Calculated properties

Crystal  Space group  Case  Method  Result
ordered Ta$_{0.8}$Nb$_{0.2}$  No. 2  -  PBEsol  mean density of states in a window of roughly ±0.4 eV centred on E$_F$ 1.347 states/eV per atom
Zr3VTe8  R-3m  Bi substituting for Te (next to 1 V and 2 Zr), 1 in 16  LDA  mean density of states in a window of roughly ±0.4 eV centred on E$_F$ 0.568 states/eV per atom; spin polarisation near the Fermi level 30.08 %; net μ$_{spin}$ per cell 2.512 μB; largest single-site spin moment (m$_{max}$) 1.759 μB
Si$_{11}$C  No. 115  neutral carbon vacancy, periodic cell with 48 atoms  LDA  mean density of states in a window of roughly ±0.4 eV centred on E$_F$ 0.091 states/eV per atom
ScRuGa$_5$  No. 123  -  r²SCAN+SOC  mean density of states in a window of roughly ±0.4 eV centred on E$_F$ 0.350 states/eV per atom
ZrAlMoN$_3$  No. 107  -  rev-vdW-DF2  mean density of states in a window of roughly ±0.4 eV centred on E$_F$ 0.413 states/eV per atom
Sc$_8$As$_3$PSe$_4$  No. 166  -  r²SCAN+D3(BJ)  mean density of states in a window of roughly ±0.4 eV centred on E$_F$ 0.407 states/eV per atom
Re$_3$PtS$_4$Te$_4$  No. 160  -  r2SCAN  mean density of states in a window of roughly ±0.4 eV centred on E$_F$ 0.393 states/eV per atom
LaNiBi  No. 194  -  vdW-DF3-opt2  mean density of states in a window of roughly ±0.4 eV centred on E$_F$ 0.573 states/eV per atom